NaCl-type RbH by DFT (PBEsol) -> D_calc 2.760 g/cm3, average nearest-neighbor distance 2.963 angstrom, lattice constant a 5.926 angstrom, average of the 6 shortest interatomic distances from the H site 2.963 angstrom; vs observed: density = 2.6 g/cm³ (cubic, 298 K), a = 6.049 Å (B1)
RhMoP (#189) by DFT (PBE) -> D_calc 9.22 g/cm3, formation energy with respect to competing phases 22 meV atom⁻¹, atomisation energy per atom 5.77 eV/atom, N(E_F) 0.43 per eV per atom
TlCl2 (I41/a) by r2SCAN+rVV10 -> D_calc 4.99 g/cm3, formation energy with respect to competing phases 10 meV atom⁻¹, atomisation energy per atom 2.70 eV/atom; vs observed: density = 4.64 g/cm³ (scheelite type)
PtThGe (#186) by DFT (r2SCAN) -> D_calc 12.66 g/cm3, atomisation energy per atom 6.37 eV/atom, N(E_F) 0.22 per eV per atom
K2TeSe3 (#147) by r2SCAN+rVV10 -> D_calc 3.65 g/cm3, formation energy with respect to competing phases 33 meV atom⁻¹, atomisation energy per atom 2.87 eV/atom
Si(TeO3)2 (P21/c) by DFT (PBE) -> D_calc 4.79 g/cm3, atomisation energy per atom 4.65 eV/atom
KLa3GeS3 (R3m) by r2SCAN+rVV10 -> D_calc 4.53 g/cm3, formation energy with respect to competing phases 61 meV atom⁻¹, atomisation energy per atom 5.28 eV/atom
HfHgCs2O4 (#123) by DFT (r2SCAN) -> D_calc 7.79 g/cm3, atomisation energy per atom 4.49 eV/atom
K2MgCoF6 (Fm-3m) by DFT (r2SCAN) -> D_calc 3.52 g/cm3, formation energy with respect to competing phases 4 meV atom⁻¹, atomisation energy per atom 4.44 eV/atom
PdPbO4 (#13) by r2SCAN+rVV10 -> D_calc 8.50 g/cm3, formation energy with respect to competing phases 65 meV atom⁻¹, atomisation energy per atom 3.86 eV/atom
CoMnO4H (#6) by r2SCAN+U -> D_calc 5.33 g/cm3, formation energy with respect to competing phases 36 meV atom⁻¹
rutile PdO2 by DFT (PBE) -> D_calc 6.91 g/cm3, formation energy with respect to competing phases 72 meV atom⁻¹, atomisation energy per atom 3.61 eV/atom, N(E_F) 0.90 per eV per atom; vs observed: density = 7.44 g/cm³ (rutile, powder, pycnometric)
BiSrLi (#194) by DFT (r2SCAN) -> D_calc 5.67 g/cm3, atomisation energy per atom 2.88 eV/atom
HfTaN3 (Pnma) by DFT (r2SCAN) -> D_calc 11.70 g/cm3, formation energy with respect to competing phases 49 meV atom⁻¹, atomisation energy per atom 7.24 eV/atom
InNiLa (#189) by DFT (r2SCAN) -> D_calc 7.74 g/cm3, atomisation energy per atom 4.16 eV/atom, N(E_F) 0.94 per eV per atom
Si (#178) by DFT (r2SCAN) -> D_calc 2.13 g/cm3, formation energy with respect to competing phases 74 meV atom⁻¹, atomisation energy per atom 4.59 eV/atom; vs observed: Si (Fd-3m): density = 2.33 g/cm³ (bulk); Si (diamond, Fd-3m): cohesive energy = 456 kJ/mol
Mn3Cl5 (P-3m1) by r2SCAN+U+rVV10 -> D_calc 3.14 g/cm3, formation energy with respect to competing phases 55 meV atom⁻¹
Ir11Gd2B7 (#6) by DFT (r2SCAN) -> D_calc 16.23 g/cm3, atomisation energy per atom 6.95 eV/atom, N(E_F) 0.27 per eV per atom
Se2Br2·H2O (P-1) by r2SCAN+D4 -> D_calc 3.70 g/cm3
Fr3Sb2Cl9 (P-6m2) by r2SCAN+rVV10 -> D_calc 4.13 g/cm3
UCuLi2O4 (#119) by r2SCAN+U -> D_calc 7.38 g/cm3
Cs2CaS2 (R-3m) by r2SCAN+rVV10 -> D_calc 3.56 g/cm3, atomisation energy per atom 3.53 eV/atom
AuTlSe (#63) by DFT (PBEsol) -> D_calc 9.53 g/cm3
InSBr (#31) by DFT (r2SCAN) -> D_calc 4.07 g/cm3, formation energy with respect to competing phases 45 meV atom⁻¹, atomisation energy per atom 3.07 eV/atom